Simulation summary

When MnPO3F·2H2O [P-1] is calculated with r²SCAN+U+rVV10, the electron effective mass is 0.49 m_0.
When monoclinic Rb3CeDy2S6 [C2/m, no. 12] is calculated with r²SCAN+rVV10, the electron effective mass is 0.68 m_0.
When Pb3O(OH)2I2 [C2/m] is calculated with DFT (r2SCAN), the electron effective mass is 0.45 m_0.
When tetragonal RbBr2F [P4/mmm, no. 123] is calculated with r²SCAN+rVV10, the electron effective mass is 0.43 m_0.
When ThH2Se [Pmmn] is calculated with DFT (r2SCAN), the electron effective mass is 0.68 m_0.
We ran DFT (r2SCAN) on trigonal KGaBiH [P3m1, no. 156] (remark: doubtful: the gap is so narrow that the bands may be inverted) and found that its electron effective mass is 0.02 m_0.
We ran r²SCAN+rVV10 on triclinic C19H10BrCl3O [P-1, no. 2] and found that its electron effective mass is 4.30 m_0.
We ran DFT (r2SCAN) on trigonal Sr3HfGe2O9 [P-3m1, no. 164] and found that its electron effective mass is 0.34 m_0.
We ran DFT (r2SCAN) on hexagonal Y2CS [P6_3/mmc, no. 194] and found that its electron effective mass is 0.28 m_0.
We ran DFT (PBEsol) on tetragonal Mg2HgZnTe4 [P-4m2, no. 115] and found that its electron effective mass is 0.10 m_0.
When monoclinic NaLi4ReO6 [C2/m, no. 12] is calculated with DFT (r2SCAN), the electron effective mass is 2.50 m_0.
When hexagonal Ba3MgO4 [P6_3/mmc, no. 194] is calculated with AK13, the electron effective mass is 0.43 m_0.